Simulation summary

formula & symmetry & method & result \\
\hline
CaGeTe2 & No. 6 & r²SCAN+rVV10 & size of the Ge NMR quadrupolar coupling CQ 5.34 MHz; highest Ge NQR frequency 0.853 MHz \\
BiAl2SbO8 & Cmmm & r2SCAN & size of the Al NMR quadrupolar coupling CQ 4.08 MHz; highest Al NQR frequency 1.15 MHz; electric field gradient (EFG) Vzz at antimony nuclei -8.46 ×10²¹ V/m²; ηQ(Sb) 0.50; size of the Sb NMR quadrupolar coupling CQ 111 MHz; highest Sb NQR frequency 31.9 MHz \\
CoIr3Ga4 & No. 139 & r2SCAN & size of the Ga NMR quadrupolar coupling CQ 5.90 MHz; highest Ga NQR frequency 3.01 MHz \\
Rb2HfMoN4 & No. 82 & r2SCAN & size of the Mo NMR quadrupolar coupling CQ 0.994 MHz; highest Mo NQR frequency 0.298 MHz; electric field gradient (EFG) Vzz at nitrogen nuclei -1.58 ×10²¹ V/m²; ηQ(N) 0.44; size of the N NMR quadrupolar coupling CQ 0.781 MHz; highest N NQR frequency 0.672 MHz \\
RbAsBrF3 & No. 2 & r2SCAN & size of the As NMR quadrupolar coupling CQ 175 MHz; highest As NQR frequency 87.7 MHz; electric field gradient (EFG) Vzz at bromine nuclei -8.42 ×10²¹ V/m²; ηQ(Br) 0.22; size of the Br NMR quadrupolar coupling CQ 62.9 MHz; highest Br NQR frequency 31.7 MHz \\
RbCaCuH4 & No. 11 & r2SCAN & size of the Ca NMR quadrupolar coupling CQ 1.33 MHz; highest Ca NQR frequency 0.283 MHz; electric field gradient (EFG) Vzz at copper nuclei -2.05 ×10²¹ V/m²; ηQ(Cu) 0.54; size of the Cu NMR quadrupolar coupling CQ 10.9 MHz; highest Cu NQR frequency 5.71 MHz \\
AgSbSBr2 & No. 63 & r²SCAN+rVV10 & size of the Br NMR quadrupolar coupling CQ 138 MHz; highest Br NQR frequency 73.6 MHz \\
CaLaAu4Zn2 & No. 123 & r2SCAN & size of the La NMR quadrupolar coupling CQ 2.44 MHz; highest La NQR frequency 0.522 MHz \\
Sc2S3 & No. 167 & r2SCAN & size of the S NMR quadrupolar coupling CQ 5.17 MHz; highest S NQR frequency 2.60 MHz \\
Sr2MgAg4Al3 & No. 115 & r2SCAN & size of the Mg NMR quadrupolar coupling CQ 3.78 MHz; highest Mg NQR frequency 1.13 MHz \\
KVOF3 & Pnma & r²SCAN+U & size of the O NMR quadrupolar coupling CQ 1.39 MHz; highest O NQR frequency 0.388 MHz \\
Mg2Pd2Bi & No. 127 & r2SCAN & size of the Pd NMR quadrupolar coupling CQ 28.9 MHz; highest Pd NQR frequency 8.53 MHz; electric field gradient (EFG) Vzz at bismuth nuclei 22.3 ×10²¹ V/m²; ηQ(Bi) 0.00; size of the Bi NMR quadrupolar coupling CQ 228 MHz; highest Bi NQR frequency 38.0 MHz \\
MgMnFe2C & No. 123 & r2SCAN & size of the Mn NMR quadrupolar coupling CQ 78.4 MHz; highest Mn NQR frequency 23.5 MHz; electric field gradient (EFG) Vzz at iron nuclei -8.87 ×10²¹ V/m²; ηQ(Fe) 0.12; electric field gradient (EFG) Vzz at carbon nuclei 0.48 ×10²¹ V/m²; ηQ(C) 0.45 \\
ScVO2(SeO3)2 & No. 14 & r2SCAN & size of the V NMR quadrupolar coupling CQ 8.18 MHz; highest V NQR frequency 1.64 MHz \\
Sr2MgIn4Ga3 & No. 115 & r2SCAN & size of the Mg NMR quadrupolar coupling CQ 6.93 MHz; highest Mg NQR frequency 2.08 MHz \\
TbNiGe & No. 62 & r2SCAN & size of the Ge NMR quadrupolar coupling CQ 30.4 MHz; highest Ge NQR frequency 5.03 MHz \\
BaMgPt2Ga2 & P-3m1 & r2SCAN & size of the Mg NMR quadrupolar coupling CQ 5.03 MHz; highest Mg NQR frequency 1.51 MHz; electric field gradient (EFG) Vzz at gallium nuclei 7.01 ×10²¹ V/m²; ηQ(Ga) 0.00; size of the Ga NMR quadrupolar coupling CQ 29.0 MHz; highest Ga NQR frequency 14.5 MHz \\
Ti2Ir3Al2 & No. 166 & r2SCAN & size of the Al NMR quadrupolar coupling CQ 7.67 MHz; highest Al NQR frequency 2.30 MHz \\
CaMnNiAs2 & No. 119 & r2SCAN & size of the Mn NMR quadrupolar coupling CQ 15.2 MHz; highest Mn NQR frequency 4.56 MHz; electric field gradient (EFG) Vzz at nickel nuclei 1.23 ×10²¹ V/m²; ηQ(Ni) 0.00; size of the Ni NMR quadrupolar coupling CQ 4.83 MHz; highest Ni NQR frequency 2.42 MHz \\
CsBiF4 & Cmcm & r2SCAN & size of the Bi NMR quadrupolar coupling CQ 234 MHz; highest Bi NQR frequency 38.2 MHz \\
CaMg2Ga2 & No. 12 & r2SCAN & size of the Mg NMR quadrupolar coupling CQ 5.68 MHz; highest Mg NQR frequency 1.69 MHz; electric field gradient (EFG) Vzz at gallium nuclei 3.31 ×10²¹ V/m²; ηQ(Ga) 0.70; size of the Ga NMR quadrupolar coupling CQ 13.7 MHz; highest Ga NQR frequency 7.39 MHz \\
Ba5Ge2Bi & No. 140 & r2SCAN & size of the Bi NMR quadrupolar coupling CQ 162 MHz; highest Bi NQR frequency 27.0 MHz \\
K2B2Se7 & No. 15 & r²SCAN+rVV10 & size of the B NMR quadrupolar coupling CQ 0.224 MHz; highest B NQR frequency 0.124 MHz \\
Pd2Cu & No. 139 & r2SCAN & size of the Cu NMR quadrupolar coupling CQ 3.98 MHz; highest Cu NQR frequency 1.99 MHz \\
NaCu2TaSe4 & P-42m & r²SCAN+rVV10 & size of the Cu NMR quadrupolar coupling CQ 6.58 MHz; highest Cu NQR frequency 3.59 MHz; electric field gradient (EFG) Vzz at tantalum nuclei 10.4 ×10²¹ V/m²; ηQ(Ta) 0.00; size of the Ta NMR quadrupolar coupling CQ 797 MHz; highest Ta NQR frequency 171 MHz \\
Ti2AlSn & No. 123 & r2SCAN & size of the Al NMR quadrupolar coupling CQ 11.0 MHz; highest Al NQR frequency 3.30 MHz; electric field gradient (EFG) Vzz at tin nuclei -13.4 ×10²¹ V/m²; ηQ(Sn) 0.00 \\
SrLa3Zn4 & No. 123 & r2SCAN & size of the Zn NMR quadrupolar coupling CQ 1.33 MHz; highest Zn NQR frequency 0.389 MHz \\
C13H10FNO & No. 4 & r²SCAN+rVV10 & size of the N NMR quadrupolar coupling CQ 3.52 MHz; highest N NQR frequency 2.86 MHz; electric field gradient (EFG) Vzz at fluorine nuclei 27.1 ×10²¹ V/m²; ηQ(F) 0.17 \\
ThH2I2 & R-3m & r²SCAN+rVV10 & size of the H NMR quadrupolar coupling CQ 0.033 MHz; highest H NQR frequency 0.025 MHz; electric field gradient (EFG) Vzz at iodine nuclei 8.11 ×10²¹ V/m²; ηQ(I) 0.00; size of the I NMR quadrupolar coupling CQ 135 MHz; highest I NQR frequency 40.5 MHz \\
CuInO(PO4) & No. 62 & r2SCAN & size of the In NMR quadrupolar coupling CQ 114 MHz; highest In NQR frequency 18.3 MHz; electric field gradient (EFG) Vzz at phosphorus nuclei 1.70 ×10²¹ V/m²; ηQ(P) 0.89 \\
CrMnAlC & P-3m1 & r2SCAN & size of the Mn NMR quadrupolar coupling CQ 5.87 MHz; highest Mn NQR frequency 1.76 MHz; electric field gradient (EFG) Vzz at aluminum nuclei -3.14 ×10²¹ V/m²; ηQ(Al) 0.00; size of the Al NMR quadrupolar coupling CQ 11.1 MHz; highest Al NQR frequency 3.34 MHz \\
ZnAlSn2As4 & I-42m & r²SCAN+rVV10 & size of the As NMR quadrupolar coupling CQ 88.0 MHz; highest As NQR frequency 47.7 MHz \\